DFT results

Formula; Symmetry; Theory; Direct optical absorption onset E_onset at 1 μm⁻¹ [eV]; Computed absorption onset energy minus bandgap [eV]; Direct optical absorption onset E_onset at 10 μm⁻¹ [eV]; Direct-transition absorption coefficient α(589 nm) [per μm]; Ideal solar cell efficiency η (thickness L = 0.5 μm, direct absorption) [%]
rhombohedral HgVF6; R-3; r2SCAN shifted to the HSE06 gap; 3.23; 0.04; 3.30; 0.00; 1.3
monoclinic ZnC2H6; P21/c; r2SCAN+rVV10 shifted to the HSE06 gap; 5.67; 0.20; 5.84; 0.00; 0.0
Fr4Ca3Cl10; I4/mmm; r2SCAN+rVV10 shifted to the HSE06 gap; 6.47; 0.13; 7.23; 0.00; 0.0
monoclinic Li4PtHfO6; C2; r2SCAN shifted to the HSE06 gap; 4.32; 0.25; 4.47; 0.00; 0.0
triclinic C12H8BrClN2O4; P-1; r2SCAN+rVV10 shifted to the HSE06 gap; 3.36; 0.11; 3.70; 0.00; 1.8
trigonal MgCd5P2Cl6; P-3m1; r2SCAN+rVV10 shifted to the HSE06 gap; 3.39; 0.16; 4.35; 0.00; 1.6
monoclinic HfBr4; P2/c; r2SCAN+rVV10 shifted to the HSE06 gap; 4.31; 0.16; 4.48; 0.00; 0.0
tetragonal NaBiF4; P4/mmm; r2SCAN shifted to the HSE06 gap+SOC; 5.92; 1.41; 5.97; 0.00; 0.0
Rb3GdSi2O7; P63/mmc; r2SCAN shifted to the HSE06 gap; 6.04; 0.77; 7.09; 0.00; 0.0
monoclinic LuGeO3Cl; C2/m; r2SCAN shifted to the HSE06 gap; 5.98; 0.14; 6.61; 0.00; 0.0
triclinic LiAlSi2O6·H2O; P1; r2SCAN shifted to the HSE06 gap; 7.91; 1.08; 8.65; 0.00; 0.0
orthorhombic Tl2CdBr4; Pbam; r2SCAN+rVV10 shifted to the HSE06 gap; 3.72; 0.20; 4.34; 0.00; 0.4